Computed values

At the DFT-r2SCAN level, Sc6Al2CO [Fm-3m, cubic] shows a modulus of rigidity of 85.9 GPa, a Young's modulus E of 203 GPa, a Poisson's ratio ν of 0.18, a density of 3.35 g/cm³, a bulk modulus of 107 GPa and a universal anisotropy factor AU of 0.00.
At the r²SCAN+rVV10 level, the Mössbauer signal from 237Np nuclei in Tl3La2NpTe6 [C2/m, monoclinic] shows a δ(Np) relative to NpAl2 of 24 mm/s.
According to DFT-PBEsol, FeRhPdMn [I-4m2, tetragonal] has a magnetization M of 0.04 Bohr magnetons per atom.
According to DFT-HSE06, an Al atom occupying a Si lattice site in Ca3In2Si3O12 [Ia-3d, cubic] (remark: further charges may be stable) has a (+1/0) level relative to the valence band maximum of 0.43 eV, a (+1/0) level's depth below the conduction band minimum of 5.24 eV, a (0/-1) level relative to the valence band maximum of 0.99 eV and a (0/-1) level's depth below the conduction band minimum of 4.67 eV.